DFT results

[HSE] Cs1 S2 Tb1 (space group #194): clamped-ion dielectric permittivity ε(∞) = 4.54, optical refractive index = 2.13, birefringence δ = 0.110, below-bandgap Fresnel reflectance = 0.131, optical polarizability = 14.9 Å³ per formula unit
[AMSET without the carriers' screening of phonons (r2SCAN's bands fitted to HSE06's, with spin-orbit coupling)] P2 Se6 Sn2 (space group #7): relative contribution of polar optical phonons to hole scattering in the pure crystal at 600 K = 93 %, p-type power factor anisotropy at 600 K (AMSET, best-axis peak over worst-axis value at the same doping) = 2.7, maximum p-type power factor along the best axis at 600 K from AMSET = 6.1 μW/(cm K²), p-type conductivity at p = 10¹⁹ cm⁻³ and 600 K (AMSET) = 6 S/cm, μp from AMSET at 600 K and 10¹⁹ holes/cm³ = 4 cm² V⁻¹ s⁻¹